First-principles data

[r2SCAN+D4] RbAgCdTe2 [I-4m2]: unit cell volume (Z = 2) = 320.8 Å³
[DFT-PBEsol] ZrCo2P2 [I4/mmm]: unit cell volume = 124.2 Å³, number of formula units Z = 2, volume per atom = 12.42 Å³
[SevenNet-0 (machine-learned potential)] Zn2HfO4 [Pbam]: unit cell volume = 169.3 Å³, number of atoms in the cell = 14
[DFT-r2SCAN] Li2PdH4 [I4/mmm]: unit cell volume (14 atoms) = 133.1 Å³
[DFT-r2SCAN] RbNa2LaI6 [R3]: unit cell volume (hexagonal axes, Z = 3) = 1342 Å³
[r2SCAN+U] V2OF4 [C2/c]: unit cell volume (28 atoms) = 327.9 Å³, volume per atom = 11.71 Å³
[rev-vdW-DF2] Bi4NI [P3m1]: unit cell volume = 344.8 Å³, number of formula units Z = 2
[DFT-PBEsol] TiIr2Al [Fm-3m]: unit cell volume (Z = 4) = 225.8 Å³, volume per atom = 14.11 Å³
[DFT-r2SCAN] Ca2TiO4 [Pbam]: unit cell volume (14 atoms) = 169.0 Å³
[DFT-r2SCAN] Sr2MnFeSn2 [P4/nmm]: unit cell volume (12 atoms) = 328.4 Å³, volume per atom = 27.37 Å³
[HSEsol] KLiTe [P4/nmm]: unit cell volume = 174.2 Å³, number of atoms in the cell = 6, volume per atom = 29.03 Å³
[EAM (force field)] Ta6Mo [C2/m]: unit cell volume = 246.8 Å³, number of formula units Z = 2, volume per atom = 17.63 Å³
[DFT-PBEsol] GeF2 (germanium difluoride) [P2_12_12_1]: unit cell volume (Z = 4) = 190.0 Å³, volume per atom = 15.84 Å³
[DFT-HSE06] CsCl-type magnesium oxide: unit cell volume (2 atoms) = 17.96 Å³
[DFT-r2SCAN] BiInS2 [R-3m]: unit cell volume (hexagonal axes) = 315.0 Å³, number of formula units Z = 3
[DFT-r2SCAN] Ca3Ni6SiB2 [R-3m]: unit cell volume (hexagonal axes) = 480.2 Å³, number of atoms in the cell = 36